DFT (r2SCAN) gives Ba2Ta2O7 in Cmcm, orthorhombic an ω_max of 873 cm-1, a maximum ωLO(Γ) of 869 cm-1, a centroid of the phonon DOS of 319 cm-1, a Debye temperature from the mean lattice vibrational frequency of 612 K, a maximum phonon gap of 33 cm-1 and an E_ZPE of 59.3 meV/atom.